First-principles data

Formula  Symmetry  Theory  Remark  Result
Al5PAs4  No. 166  r²SCAN  -  volume of the conventional unit cell (hexagonal axes) 532.1 Å³; number of atoms in the cell 30
hcp magnesium  No. 194  r²SCAN  -  volume of the conventional unit cell 45.17 Å³; number of atoms in the cell 2
Al2Cu  P-3m1  EAM (force field)  -  volume of the conventional unit cell (3 atoms) 41.34 Å³; volume per atom 13.78 Å³
TiSiO4  Cmmm  r²SCAN  -  volume of the conventional unit cell (Z = 2) 109.1 Å³
IrPt7Si8  No. 6  r²SCAN  -  volume of the conventional unit cell (16 atoms) 239.2 Å³
ZrSeS  No. 156  r2SCAN+rVV10  -  volume of the conventional unit cell (3 atoms) 72.69 Å³; volume per atom 24.23 Å³
WRu2In  Fm-3m  PET-OMat-S (machine-learned potential)  -  volume of the conventional unit cell 253.0 Å³; number of formula units Z 4
Zr3Pd2In  P4/mmm  r2SCAN+rVV10  -  volume of the conventional unit cell (Z = 1) 116.7 Å³
Pd5CuZn6  No. 65  r²SCAN  -  volume of the conventional unit cell 329.8 Å³; number of formula units Z 2
TiVNb2O8  Immm  r²SCAN  -  volume of the conventional unit cell (24 atoms) 266.4 Å³; volume per atom 11.10 Å³
Co2B  I4/mcm  r²SCAN  -  volume of the conventional unit cell 103.2 Å³; number of atoms in the cell 12; volume per atom 8.600 Å³
farringtonite magnesium phosphate  -  r²SCAN  -  volume of the conventional unit cell 315.1 Å³; number of formula units Z 2
TiZnSn  P63/mmc  HSE12s  doubtful  volume of the conventional unit cell (6 atoms) 109.7 Å³
CsKPdH2  No. 107  MACE-MPA-0 (machine-learned potential)  -  volume of the conventional unit cell 256.2 Å³; number of atoms in the cell 10; volume per atom 25.62 Å³
SnBi2Te4  R-3m  rVV10  -  volume of the conventional unit cell (hexagonal axes, Z = 3) 745.1 Å³
Ni2CuAl  No. 47  PET-OMAD-S (machine-learned potential)  -  volume of the conventional unit cell 44.93 Å³; number of atoms in the cell 4
VFe3  No. 139  r²SCAN  doubtful  volume of the conventional unit cell (8 atoms) 97.52 Å³
Ti3ReO  Cmcm  r²SCAN  -  volume of the conventional unit cell (Z = 4) 273.4 Å³; volume per atom 13.67 Å³
Sc2Ti2N3  No. 166  r²SCAN  -  volume of the conventional unit cell (hexagonal axes, 21 atoms) 248.0 Å³
Zn2ZrTiTe6  Pmn21  r2SCAN+rVV10  -  volume of the conventional unit cell 1146 Å³; number of formula units Z 4
C4O2S4  No. 14  MACE-MPA-0+D3(BJ) (machine-learned potential)  -  volume of the conventional unit cell (Z = 2) 348.0 Å³
NbXeF7  No. 2  r2SCAN+rVV10  -  volume of the conventional unit cell (36 atoms) 596.9 Å³
CdSe (cadmium selenide)  No. 136  MACE-MPA-0 (machine-learned potential)  -  volume of the conventional unit cell (Z = 4) 253.1 Å³
Ba4Ta2O9  P63/m  GGA-PBEsol  -  volume of the conventional unit cell (30 atoms) 520.9 Å³